First-principles data

Sc5Pt4Ge6 (Immm, #71) / DFT (r2SCAN) / interband ε2 (3 eV): 17 / interband ε2 (5 eV): 9.7
Sn3(BO3)4 (R-3, #148) / r2SCAN+rVV10 / magnetic moment: 0.0 μB per atom
MnRh5 (Amm2, #38) / DFT (r2SCAN) / magnetic moment: 0.0 μB per atom
Li4Ho3YS8 (R-3m) / DFT (r2SCAN) / hole mass (in the ab plane): 2.2 m_e / hole mass (along c): 0.45 m_e
Mg6NiCu5 (Immm, #71) / DFT (r2SCAN) / mean Bader basin volume (Mg): 5.7 Å³ / mean Bader basin volume (Ni): 24.8 Å³ / mean Bader basin volume (Cu): 24.0 Å³
RuPtNi2Ge2 (P4mm, #99) / HSE12s / calculated band gap: 0.0 eV
Cu3Au-type PaIr3 / DFT (r2SCAN) / field gradient Vzz (Pa): 0.00 ×10²¹ V/m²
La3SiN4F (Pnma) / DFT (r2SCAN) / distance to the next valence band: 0.00 eV
Ni2PdF8 (C2/m) / r2SCAN+U / bulk over shear modulus: 2.57 / longitudinal sound speed: 5.16 km/s / transverse sound speed: 2.61 km/s / mean sound speed: 2.93 km/s / Debye temperature: 385 K / minimum lattice thermal conductivity: 1.1 W/(m K)
BaZnOSe (P6_3mc, #186), at the lattice parameters of BaZnOS / evGW0@r2SCAN / calculated band gap: 3.9 eV
TeSe2O6 (P2_1/c, #14) / GW (G₀W₀@r2SCAN) / calculated band gap: 3.3 eV
ZrRhCuGa (F-43m, #216) / DFT (r2SCAN) / electrons per atom (filled shells, Ga 4s): 1.2 / band centre from the Fermi level (filled shells, Ga 4s): -7.17 eV / electrons per atom (filled shells, Ga 4p): 2.6 / band centre from the Fermi level (filled shells, Ga 4p): -3.20 eV
Zn3Al14O24 (I-4m2, #119) / hybrid DFT (HSE06) / calculated band gap: 5.2 eV
LaRuIn5 (P4/mmm, #123) / WC / volume: 24 Å³ per atom
Ca3HfZr2N6 (C2/m, #12), holes / r2SCAN with spin–orbit coupling (remark: The undoped crystal's own electrons and holes change the coefficient by 10 μV/K or more up to 10¹⁸ per cm³ at 900 K, and the second set's often at heavier doping and lower temperature too. Those values hang on the gap, and on giving electrons and holes the same relaxation time. r2SCAN usually makes a gap too narrow. HSE06 gives these bands a gap of 1.38 eV) / Seebeck coefficient at 300 K (doping 1e+18 per cm³): 450 μV/K / Seebeck coefficient at 300 K (doping 1e+19 per cm³): 262 μV/K / Seebeck coefficient at 300 K (doping 1e+20 per cm³): 112 μV/K / Seebeck coefficient at 300 K (doping 1e+21 per cm³): 38 μV/K
Ti2CO (R3m, #160) / hybrid DFT (HSE06) / bulk modulus: 247 GPa
CdSTe (Te content 93.75%)/HgCdTe (Hg content 37.5%) interface, (110) orientation, at the in-plane lattice constant of CdTe / HSE06 with spin–orbit coupling / electron barrier from the first layer into the second: -0.339 eV / hole barrier from the first layer into the second: -0.210 eV / calculated first layer's gap: 1.151 eV / calculated second layer's gap: 0.603 eV
Zr3BiTe (P4/nmm, #129) / r2SCAN+rVV10 / shear modulus: 34 GPa / Young's modulus: 82 GPa
K3Tl3ZrO8 (R-3m) / r2SCAN with spin–orbit coupling / valence spin splitting: 0.00 meV / valence spin splitting coefficient α: 0.00 eV Å / conduction spin splitting: 0.00 meV / conduction spin splitting coefficient α: 0.00 eV Å
BaCo2GeO6 (P63/m), no spin / r2SCAN+U / density: 5.40 g/cm³
CaCuTeF (P4/nmm, #129) / DFT (r2SCAN) / volume: 19 Å³ per atom
HgP2 (Pna2_1, #33), (010) slab, P termination above Hg / DFT (r2SCAN) / surface energy: 0.7 J/m²
NbV3(PO4)6 (P1, #1) / r2SCAN+U / magnetic moment: 0.1 μB per atom
CsYW2O8 (P-3m1, #164) / r2SCAN shifted to the HSE06 gap / refractive index at 589 nm (across c): 1.72 / refractive index at 589 nm (along c): 1.76